Q: What does r2SCAN give for Co₂₁Re₂B₆ (Fm3̄m, #225)?
A: The magnetisation μ0M is 0.99 T and the spin polarization at the Fermi level is -56 %.